Computed values

DFT-PBEsol predicts that Co2Pt2NiAl5 (Amm2) has a unit-cell volume (Z = 2) of 253.7 Å³. WC gives 3R-AlAgO2 a unit-cell volume (hexagonal axes) of 132.9 Å³ and a number of formula units Z of 3. PBE+D3(BJ) predicts that ZrTe2 (P-3m1) has a unit-cell volume (3 atoms) of 85.07 Å³. RPBE gives KI (Fm-3m) a unit-cell volume (Z = 4) of 409.6 Å³ and a volume per atom of 51.20 Å³. DFT (LDA) predicts that ZnHgSSe (R3m) has a unit-cell volume (hexagonal axes) of 281.8 Å³ and a number of atoms in the cell of 12. DFT (LDA) gives defect chalcopyrite In2HgTe4 (I-4) a unit-cell volume (Z = 2) of 464.0 Å³. DFT-PBEsol gives In3Rh2Ru (I4/mmm) a unit-cell volume of 388.2 Å³, a number of formula units Z of 4 and a volume per atom of 16.18 Å³. DFT-r2SCAN predicts that ThBaSb2 (R-3m) has a unit-cell volume (hexagonal axes) of 456.9 Å³ and a number of atoms in the cell of 12. DFT-PBE predicts that AuLa2LiO6 (P21/c) has a unit-cell volume (Z = 2) of 259.2 Å³. DFT-PBEsol gives Na2SrV4O12 (P4/nbm) a unit-cell volume of 556.1 Å³ and a number of formula units Z of 2. DFT-r2SCAN gives Nb3Si (Cmmm) a unit-cell volume (8 atoms) of 135.3 Å³. r2SCAN+rVV10 gives Zr2Cs3I9 (P63/mmc) a unit-cell volume of 1184 Å³ and a number of formula units Z of 2. PET-MAD-S 1.6+D3(BJ) (machine-learned potential) predicts that Cs3At2IBr3Cl3 (Cm) has a unit-cell volume of 918.6 Å³ and a number of atoms in the cell of 24. DFT-r2SCAN predicts that Hf3Si (I-4) has a unit-cell volume (Z = 8) of 634.9 Å³. DFT-PBE gives cubic TiH2 a unit-cell volume (Z = 4) of 86.38 Å³ and a volume per atom of 7.198 Å³. DFT-PBEsol gives Ir3ZrB (Pm-3m) a unit-cell volume (Z = 1) of 70.77 Å³ and a volume per atom of 14.15 Å³. DFT (LDA) predicts that zinc-blende BP (F-43m) has a unit-cell volume of 90.71 Å³, a number of formula units Z of 4 and a volume per atom of 11.34 Å³. MACE-MPA-0 (machine-learned potential) gives AlGeO3 (P-31m) a unit-cell volume of 121.8 Å³ and a number of atoms in the cell of 10. DFT-r2SCAN predicts that NbZr2C (P63/mmc) has a unit-cell volume of 139.8 Å³ and a number of atoms in the cell of 8. DFT-PBE gives V2CrNbTa2C4 (Pm) a unit-cell volume (Z = 1) of 114.6 Å³. r2SCANh gives Sn5AuIr4MoSc4Li5 (I-4) a unit-cell volume of 659.6 Å³ and a number of formula units Z of 2. DFT-PBEsol gives Sc3HfN4 (Cmmm) a unit-cell volume of 179.0 Å³ and a number of formula units Z of 2. DFT-r2SCAN predicts that ZnMnS2 (P3m1) (remark: not the ground state) has a unit-cell volume of 83.58 Å³, a number of atoms in the cell of 4 and a volume per atom of 20.89 Å³. DFT-r2SCAN predicts that InF3 (R-3c) has a unit-cell volume (hexagonal axes) of 354.7 Å³, a number of formula units Z of 6 and a volume per atom of 14.78 Å³. DFT-PBEsol gives Zn7Pt3 (Im-3m) a unit-cell volume of 667.1 Å³, a number of formula units Z of 4 and a volume per atom of 16.68 Å³. HSE06+D3(BJ) predicts that ScTeBr (C2/m) has a unit-cell volume (Z = 4) of 392.3 Å³ and a volume per atom of 32.70 Å³. DFT-PBE predicts that In2K5Cs7As6 (Pm) has a unit-cell volume (20 atoms) of 844.9 Å³. DFT-r2SCAN predicts that BeAl35C26As (Cm) has a unit-cell volume of 1465 Å³, a number of atoms in the cell of 126 and a volume per atom of 11.63 Å³. rMS-RPBEl predicts that PtV8 (I4/mmm) has a unit-cell volume (Z = 2) of 242.8 Å³. r2SCAN+rVV10 gives Sc2C3N6 (R-3c) a unit-cell volume (hexagonal axes, Z = 6) of 879.1 Å³ and a volume per atom of 13.32 Å³. r2SCAN+rVV10 gives ZnGaON (Pmc21) a unit-cell volume (8 atoms) of 92.72 Å³. RPBE gives GeSn5 (P3m1) a unit-cell volume (6 atoms) of 217.0 Å³.